First-principles data

Task: estimate the r2SCAN result for tetragonal Pb2SnGe (space group No. 115).
Answer: cell volume 141.0 Å³, number of atoms in the cell 4 and volume per atom 35.25 Å³

Task: estimate the SevenNet-l3i5 (machine-learned potential) result for BaSrTbTaO6 (space group F-43m).
Answer: cell volume 615.0 Å³, number of formula units Z 4 and volume per atom 15.38 Å³

Task: estimate the r2SCAN+rVV10 result for triclinic C10H9BrN2O3 (space group No. 2).
Answer: cell volume 498.0 Å³ and number of formula units Z 2

Task: estimate the PET-OMat-S (machine-learned potential) result for orthorhombic YRuPd (space group No. 74).
Answer: cell volume (Z = 4) 220.8 Å³ and volume per atom 18.40 Å³

Task: estimate the MS-PBEl result for hexagonal CaAgAs (space group No. 186) (remark: doubtful: this method may have relaxed the cell to another structure than the given one).
Answer: cell volume (6 atoms) 137.3 Å³

Task: estimate the LDA result for cubic Mo3As (space group No. 223).
Answer: cell volume 116.4 Å³, number of formula units Z 2 and volume per atom 14.55 Å³

Task: estimate the PBEsol result for rhombohedral RbBrF6 (space group No. 166).
Answer: cell volume (hexagonal axes, 24 atoms) 402.8 Å³

Q: What does GFN1-xTB (tight binding) give for rutile TiO2 (space group P42/mnm)?
A: The cell volume (Z = 2) is 55.57 Å³ and the volume per atom is 9.261 Å³.